{"compound": "Ca1 Mg1 P4 Si2", "space_group": "I-4", "method": "PET-OMat-S (machine-learned potential)", "volume of the unit cell (Z = 2) [Å³]": 343.3, "volume per atom [Å³]": 21.46}
{"compound": "Cu3Pt", "space_group": "R-3m", "method": "PET-OMat-S (machine-learned potential)", "volume of the unit cell (hexagonal axes, 12 atoms) [Å³]": 157.3, "volume per atom [Å³]": 13.11}
{"compound": "Sc3Ga intermetallic", "space_group": "I4/mmm", "method": "rMS-RPBEl", "volume of the unit cell (Z = 2) [Å³]": 176.6, "volume per atom [Å³]": 22.07}
{"compound": "BaMn2As2 (barium manganese arsenide)", "space_group": "I4/mmm", "method": "PBE", "remark": "not the ground state", "volume of the unit cell (10 atoms) [Å³]": 206.3}
{"compound": "Cr3Au5 intermetallic", "space_group": "Cmmm", "method": "r²SCAN+rVV10", "volume of the unit cell [Å³]": 261.6, "number of atoms in the cell": 16, "volume per atom [Å³]": 16.35}
{"compound": "PbGe2O6", "space_group": "P321", "method": "r2SCAN", "volume of the unit cell (Z = 3) [Å³]": 287.6, "volume per atom [Å³]": 10.65}
{"compound": "NaAlGe2O6 clinopyroxene", "method": "r2SCAN", "volume of the unit cell [Å³]": 442.4, "number of atoms in the cell": 40}
{"compound": "TiNi3Al2", "space_group": "P-3m1", "method": "PET-OMat-S (machine-learned potential)", "volume of the unit cell (Z = 1) [Å³]": 75.18, "volume per atom [Å³]": 12.53}
{"compound": "Ag2 Cd1 Ge1 Se3 Te1", "space_group": "Cm", "method": "vdW-DF2", "volume of the unit cell (16 atoms) [Å³]": 505.0, "volume per atom [Å³]": 31.56}
{"compound": "TiTaNbN3 (titanium tantalum niobium nitride)", "space_group": "C2/m", "method": "PBE", "volume of the unit cell (Z = 4) [Å³]": 249.4}
{"compound": "B2 ZrRu", "space_group": "Pm-3m", "method": "MACE-MPA-0 (a learned potential that was trained on PBE), at its own relaxed structure and not DFT's", "volume of the unit cell (2 atoms) [Å³]": 35.20, "volume per atom [Å³]": 17.60}
{"compound": "C13H18N2O2S", "space_group": "P-1", "method": "r²SCAN+rVV10", "volume of the unit cell [Å³]": 619.9, "number of formula units Z": 2}